Simulation summary

* CuFe2Ge in P-3m1: r2SCAN meta-GGA (remark: the magnetic order is undecided) magnetic moment per atom 0.00 μB per atom
* Zr2Ti2Mn3Rh in P4mm, 2 + 2 superlattice: WC (remark: doubtful: the result may owe much to the strain of another method's geometry) magnetic moment per atom 0.49 μB per atom